First-principles data

We ran rev-vdW-DF2 on TlPb2F5 (No. 139) (keeping the CsPb2F5 lattice) and found that its calculated band gap is 3.61 eV.
We ran the Bethe-Salpeter equation (on r²SCAN's bands) on Rb2(N3)Br (No. 127) (gap: HSE06) and found that its lowest singlet exciton binding energy from the Bethe–Salpeter equation is 2.966 eV, its first bright exciton energy above S_1 is 2445 meV, its E(first non-dark singlet) − E(S_1) is 2445 meV and its singlet–triplet energy gap ΔE_ST is 1084.5 meV.
When Al2ZrO5 (Pmmn) is calculated with r²SCAN, the fraction of the positive contribution to thermal expansion canceled by modes with negative Grüneisen parameters at 300 K (r2SCAN) is 0.00 %.
When the PrMgPt (11-20) surface (No. 189) (half a layer of Mg termination above 2 Pr and, on the other side, half a layer of Mg termination above 2 Mg) is calculated with r²SCAN, the average surface formation energy is 1.05 J m⁻² and the tensile surface stress averaged over both faces and all in-plane directions is 1.2 N/m.
When ZnY2SnN4 (No. 121) is calculated with HSE06, the calculated band gap is 1.79 eV.
We ran r²SCAN on V2Fe3Co4 (C2/m) and found that its plasma frequency is 3.66 eV, its √⟨v_F²⟩ is 2.79 ×10⁵ m/s, its figure of merit ρ_0λ is 11.3 ×10⁻¹⁶ Ω m², its ω_p,min is 3.12 eV, its maximum Drude plasma frequency is 4.01 eV and its resistivity × MFP along the best axis is 9.63 ×10⁻¹⁶ Ω m².
When Cd5OS4 (I-4m2) is calculated with r²SCAN + SOC (remark: The undoped crystal's own electrons and holes change the coefficient by 10 μV/K or more up to 10¹⁸ per cm³ at 900 K, and the second set's often at heavier doping and lower temperature too. Those values hang on the gap, and on giving electrons and holes the same relaxation time. r2SCAN usually makes a gap too narrow), the number density of carriers of each sign without doping at 900 K is 4.7e+16 per cm³.
When Cu3GaAl2O6 (P-3m1) (temperature: 300) is calculated with r²SCAN, the largest eigenvalue of κ_lat (r2SCAN, phonon BTE, T = 300 K) is 51.02 W m⁻¹ K⁻¹, the average LTC at 300 K excluding isotope scattering, from r2SCAN Boltzmann transport calculations is 42.73 W m⁻¹ K⁻¹, the four-phonon (4ph) share of scattering among the phonons responsible for heat transport at 300 K from the Peierls–Boltzmann equation in r2SCAN is 7.3 %, the phonon mean-free-path at a normalised accumulated thermal conductivity of 0.5 at 300 K (Peierls–Boltzmann equation, r²SCAN) is 133.7 nm, the a-axis lattice thermal conductivity at 300 K (r2SCAN, phonon BTE) is 37.54 W m⁻¹ K⁻¹ and the lattice thermal conductivity along the b axis at 300 K (BTE, r2SCAN) is 37.54 W m⁻¹ K⁻¹.
When C4H8CoO7 (P-1) is calculated with r²SCAN+U+rVV10, the shear modulus μ is 14.0 GPa, the E-modulus is 37.2 GPa, the Poisson's ratio σ is 0.33, the ρ is 2.07 g/cm^3, the hydrostatic bulk modulus is 31.0 GPa and the universal elastic anisotropy index is 4.2.
We ran HSE06 on the MnSe2O5 (001) surface (No. 15) (slab thickness = 10.2 Å) and found that its surface electron affinity is 2.56 eV.
We ran r²SCAN on Ca2MgSi2O7 (P21/c) and found that its calculated lowest direct bandgap is 5.46 eV.
We ran r²SCAN on Mg2Au5Ga (No. 139) and found that its plasma frequency is 7.14 eV, its √⟨v_F²⟩ is 11.4 ×10⁵ m/s, its figure of merit ρ_0λ is 11.4 ×10⁻¹⁶ Ω m², its ω_p,min is 6.63 eV, its maximum Drude plasma frequency is 7.39 eV and its resistivity × MFP along the best axis is 10.7 ×10⁻¹⁶ Ω m².